CsScTe2 [No. 122] by r2SCAN meta-GGA → cell volume V (16 atoms) 736.5 Å³